NiPt₂Au in P4/mmm
functional: DFT-r2SCAN
states at the Fermi level per eV per atom of its element (Ni 3d): 0.87
states at the Fermi level per eV per atom of its element (Pt 5d): 0.50
states at the Fermi level per eV per atom of its element (Au 5d): 0.16

Ti2Ge in Pnma
functional: DFT-r2SCAN
states at the Fermi level per eV per atom of its element (Ti 3d): 0.66
states at the Fermi level per eV per atom of its element (Ge 4s): 0.005
states at the Fermi level per eV per atom of its element (Ge 4p): 0.072

Yb7Ni4InGe12 in P4/m
functional: DFT-r2SCAN
states at the Fermi level per eV per atom of its element (Yb 5d): 0.42
states at the Fermi level per eV per atom of its element (Yb 4f): 1.50
states at the Fermi level per eV per atom of its element (Ni 3d): 0.49
states at the Fermi level per eV per atom of its element (In 5s): 0.032
states at the Fermi level per eV per atom of its element (In 5p): 0.21
states at the Fermi level per eV per atom of its element (Ge 4s): 0.040

Sc₈CTe₄S₃ in R3̄m
functional: DFT-r2SCAN
states at the Fermi level per eV per atom of its element (Sc 3d): 0.64
states at the Fermi level per eV per atom of its element (C 2p): 0.038
states at the Fermi level per eV per atom of its element (Te 5s): 0.003
states at the Fermi level per eV per atom of its element (Te 5p): 0.067
states at the Fermi level per eV per atom of its element (S 3p): 0.033

Mn₄TiS₈ in R3̄m
functional: DFT-r2SCAN
states at the Fermi level per eV per atom of its element (Mn 3d): 0.35
states at the Fermi level per eV per atom of its element (Ti 3d): 1.18
states at the Fermi level per eV per atom of its element (S 3p): 0.30

Y₁₆Mg₃Ir₄Al in R3m
functional: DFT-r2SCAN
states at the Fermi level per eV per atom of its element (Y 4d): 0.94
states at the Fermi level per eV per atom of its element (Ir 5d): 0.18
states at the Fermi level per eV per atom of its element (Al 3p): 0.39

Sc₂SeS in R3m
functional: DFT-r2SCAN
states at the Fermi level per eV per atom of its element (Sc 3d): 0.24
states at the Fermi level per eV per atom of its element (Se 4p): 0.014
states at the Fermi level per eV per atom of its element (S 3p): 0.010

RhPd₆Zn₅ in Cmmm
functional: DFT-r2SCAN
states at the Fermi level per eV per atom of its element (Rh 4d): 1.94
states at the Fermi level per eV per atom of its element (Pd 4d): 0.26
states at the Fermi level per eV per atom of its element (Zn 3d): 0.008

La₂Ni₃IrP₄ in P4̄m2
functional: DFT-r2SCAN
states at the Fermi level per eV per atom of its element (La 5d): 0.25
states at the Fermi level per eV per atom of its element (La 4f): 0.064
states at the Fermi level per eV per atom of its element (Ni 3d): 0.31
states at the Fermi level per eV per atom of its element (Ir 5d): 0.40
states at the Fermi level per eV per atom of its element (P 3p): 0.18

MgFe₂B₄ in Immm
functional: DFT-r2SCAN
states at the Fermi level per eV per atom of its element (Fe 3d): 0.65
states at the Fermi level per eV per atom of its element (B 2p): 0.094

Lu₅Au₂Te₂ in Cmce
functional: r2SCAN+rVV10
states at the Fermi level per eV per atom of its element (Lu 5d): 1.02
states at the Fermi level per eV per atom of its element (Lu 4f): 0.002
states at the Fermi level per eV per atom of its element (Au 5d): 0.060
states at the Fermi level per eV per atom of its element (Te 5s): 0.015
states at the Fermi level per eV per atom of its element (Te 5p): 0.086

Eu₂Cr₂O₇ in C2/m
functional: r2SCAN+U
states at the Fermi level per eV per atom of its element (Eu 5d): 0.081
states at the Fermi level per eV per atom of its element (Eu 4f): 2.77
states at the Fermi level per eV per atom of its element (Cr 3d): 0.78
states at the Fermi level per eV per atom of its element (O 2p): 0.25

Zr2CoRu in P4/mmm
functional: DFT-r2SCAN
states at the Fermi level per eV per atom of its element (Zr 4d): 0.53
states at the Fermi level per eV per atom of its element (Co 3d): 0.21
states at the Fermi level per eV per atom of its element (Ru 4d): 0.24

Ni₄PdPt₅ in Pmmm
functional: DFT-r2SCAN
states at the Fermi level per eV per atom of its element (Ni 3d): 1.15
states at the Fermi level per eV per atom of its element (Pd 4d): 0.67
states at the Fermi level per eV per atom of its element (Pt 5d): 0.56

Hf₂Bi in C2/m
functional: DFT-r2SCAN
states at the Fermi level per eV per atom of its element (Hf 5d): 0.51
states at the Fermi level per eV per atom of its element (Bi 6s): 0.023
states at the Fermi level per eV per atom of its element (Bi 6p): 0.073

Ba₅Si in C2/m
functional: DFT-r2SCAN
states at the Fermi level per eV per atom of its element (Ba 5d): 0.49
states at the Fermi level per eV per atom of its element (Si 3p): 0.32